Formula & Space group & Method & Result \\
\hline
KCr(SO4)2 & C2/m & r2SCAN+U & shear modulus μ 27 GPa; Young modulus 67 GPa \\
SrAuGe & P6$_{3}$/mmc & r²SCAN & net μ$_{spin}$ (SOC) 0.35 μB per formula unit \\
Ra$_{2}$MgF$_{6}$ & I4/mmm & r²SCAN & electron effective mass in the ab plane 0.42 m_e; conduction-band effective mass along c 0.44 m_e \\
La$_{3}$EuO$_{4}$Cl$_{4}$ & Pmm2 & r²SCAN & La 5d orbital occupancy per atom 1.2; VBM-referenced center of mass of the occupied La 5d partial DOS -2.21 eV; La 4f orbital occupancy per atom 0.2; VBM-referenced center of mass of the occupied La 4f partial DOS -1.28 eV; Eu 5d orbital occupancy per atom 1.1; VBM-referenced center of mass of the occupied Eu 5d partial DOS -2.25 eV \\